Simulation summary

| Compound | Symmetry | Case | Theory | Calculated band gap [eV] |
|---|---|---|---|---|
| orthorhombic B4 H12 O3 Sr3 | Cmc21 | - | HSE06 hybrid DFT | 6.05 |
| tetragonal Eu1 Gd1 O8 P2 | I-4m2 | - | HSE06 hybrid DFT | 3.36 |
| tetragonal Be1 Hg1 S2 | I-42d | (1 1 0) face, 7.7 Å thin film | HSE06 hybrid DFT | 3.12 |
| rhombohedral Cr1 In1 S3 | R3c | - | HSE06 hybrid DFT | 1.62 |
| ZnTeO4 | P2/c | - | r2SCAN+D3(BJ)-ATM+SOC | 1.52 |
| Cs2MgIBr3 | Immm | - | HSE06 hybrid DFT | 4.30 |
| tetragonal Al2 B1 La1 Pt2 | P4/mmm | - | vdW-DF | 0.00 |
| Ba2Ir2In3Sn | Cm | - | r2SCAN meta-GGA | 0.00 |